Q: What does r²SCAN give for hexagonal Ta$_{2}$Mo$_{2}$BP [P-6]?
A: The calculated density is 11.96 g/cc, the energy relative to competing phases is 49 meV per atom, the crystal binding energy relative to isolated atoms is 6.74 eV atom⁻¹ and the density of states at the Fermi energy is 0.32 per eV per atom.

Experimentally, HgBr2 (Cmc21) has a cohesive energy of 1.57 eV per atom (heats of formation). Experimentally, HgBr2 (rhombic, Cmc21) has a density of 6.05 g/cm³.
Task: estimate the r2SCAN+rVV10 result for orthorhombic mercury dibromide [Pbcn].
Answer: calculated density 6.22 g/cc, energy relative to competing phases 26 meV per atom and crystal binding energy relative to isolated atoms 1.75 eV atom⁻¹

Q: What does r²SCAN give for rhombohedral TmMn$_{4}$Ge$_{2}$ [R-3m]?
A: The calculated density is 7.69 g/cc, the energy relative to competing phases is 52 meV per atom and the density of states at the Fermi energy is 0.44 per eV per atom.

Q: What does r²SCAN give for Na4CdO3 [Imm2]?
A: The calculated density is 3.51 g/cc and the crystal binding energy relative to isolated atoms is 3.09 eV atom⁻¹.